Calculated properties

cubic LiBC$_{4}$N$_{4}$ (P$\bar{4}$3m, No. 215) / HSE / calculated E$_{gap}$ 8.10 eV
rhombohedral Sn$_{4}$P$_{3}$O$_{12}$ (R3c, No. 161) / HSE / calculated E$_{gap}$ 0.00 eV
monoclinic Sn$_{3}$Ti$_{2}$S$_{6}$Se$_{4}$ (C2/m, No. 12) / HSE06+D3(BJ) / calculated E$_{gap}$ 0.00 eV
tetragonal Ta$_{2}$CaO$_{6}$ (P4/mmm, No. 123), lattice parameters set to SrTa$_{2}$O$_{6}$ values / WC / calculated E$_{gap}$ 2.01 eV; vs lab value: unstrained Ta2CaO6 (phase not stated): band gap = 4.0 eV
orthorhombic Au$_{2}$IrY$_{5}$ (Pbam, No. 55) / r²SCAN / calculated E$_{gap}$ 0.00 eV
Cs2GeTe4 (Pnma) / HSE / calculated E$_{gap}$ 1.01 eV
rhombohedral W$_{2}$GaCuO$_{6}$ (R3, No. 146), -0.8% isotropic strain within the (0001) plane / HISS / calculated E$_{gap}$ 0.00 eV
wurtzite GeC (P6$_{3}$mc, No. 186) / HSE06@PBE / calculated E$_{gap}$ 3.23 eV
Li2Pt(OH)6 (P21/c) / r²SCAN / calculated E$_{gap}$ 3.07 eV
tetragonal Ga$_{2}$LaSb (P4/mmm, No. 123) / HSE / calculated E$_{gap}$ 0.00 eV
Pd2Cu8AgAu13 (Cmmm) / r²SCAN / calculated E$_{gap}$ 0.00 eV
BeCd4S5 (I-4), +1.5% biaxial strain in the (001) plane / HSE / calculated E$_{gap}$ 2.53 eV
(001) monoclinic Ag$_{2}$SbF$_{8}$ surface (C2/m, No. 12), 8.8-Å-thick slab / HSE / calculated E$_{gap}$ 0.72 eV
CaFe2Al3 (P4/mmm), +3.38% shear strain between [110] and [001] / r2SCAN+SOC / calculated E$_{gap}$ 0.00 eV
BiSc2OsO8 (Cmmm) / HSE / calculated E$_{gap}$ 1.06 eV
HfAgCuIn (F-43m) / HSE / calculated E$_{gap}$ 0.00 eV
monoclinic Mg$_{16}$Ca$_{7}$LiF$_{48}$ (P2, No. 3) / r2SCAN0 / calculated E$_{gap}$ 4.69 eV
monoclinic Au$_{6}$PdTi$_{2}$ (C2/m, No. 12) / r²SCAN / calculated E$_{gap}$ 0.00 eV
tetragonal YCsSe$_{4}$ (P4/nbm, No. 125) / HSE / calculated E$_{gap}$ 1.26 eV
tetragonal RhNi$_{2}$Sb (I$\bar{4}$m2, No. 119) / HSE / calculated E$_{gap}$ 0.00 eV
V3MoO6 (R3) / r2SCANh / calculated E$_{gap}$ 1.15 eV
1T-NbSe2 (P-3m1) / r2SCAN-L / calculated E$_{gap}$ 0.00 eV; vs lab value: NbSe2 (2H, P63/mmc): band gap = 0 eV (a metal, no gap)
monoclinic Pd$_{2}$Ni$_{2}$ZrHf$_{2}$As$_{4}$ (Pm, No. 6) / HSE / calculated E$_{gap}$ 0.00 eV
Tl2PtTe3O12 (R-3m) / r²SCAN / calculated E$_{gap}$ 1.87 eV
orthorhombic Ni$_{4}$Y$_{3}$Si$_{4}$ (Immm, No. 71) / r2SCAN+rVV10 / calculated E$_{gap}$ 0.00 eV
trigonal Re$_{3}$Se$_{4}$Te$_{2}$ (P3m1, No. 156), under an applied pressure of 3 GPa / MS1 / calculated E$_{gap}$ 0.00 eV
triclinic NbBr$_{5}$ (P$\bar{1}$, No. 2) / r2SCAN+rVV10 / calculated E$_{gap}$ 1.75 eV; vs lab value: NbBr5 (phase not stated): band gap = 2.0 eV
tetragonal AlCd$_{2}$CuSe$_{4}$ (I$\bar{4}$2m, No. 121), lattice parameters set to CuZn$_{2}$AlSe$_{4}$ values / LDA / calculated E$_{gap}$ 0.87 eV
rhombohedral AlKC$_{2}$O$_{6}$ (R$\bar{3}$, No. 148) / HSE / calculated E$_{gap}$ 6.77 eV
cubic TiMg$_{6}$O$_{8}$ (Fm$\bar{3}$m, No. 225) / r²SCAN / calculated E$_{gap}$ 4.13 eV
Y3RhPt2InGe2 (Amm2) / r²SCAN / calculated E$_{gap}$ 0.00 eV
rhombohedral SnHf$_{2}$C (R$\bar{3}$m, No. 166) / HSE / calculated E$_{gap}$ 0.00 eV